Computed values

crystal, symmetry, method, remark, net magnetic moment [μB/formula unit]
WCo₄Pt, F4̄3m, HISS, another spin order may be lower, 5.48
CeAgGe, P6₃mc, r2SCAN-L, other calculations of this phase find no net moment, 1.0
CsNiCrI₆, F4̄3m, r2SCAN+rVV10, -, 5.23
Rh₂Se₃, Pbcn, r2SCAN+rVV10, -, 0.00
Al₄V₂O₉, P3̄c1, hybrid DFT (HSE06), -, 0.00
Sr2LaN2, R-3m, r2SCAN+rVV10, -, 0.00
CoSbTe, P21/c, DFT (r2SCAN), -, 0.00
Li2ZnSnS4, I-42m, HSE06+D3, -, 0.00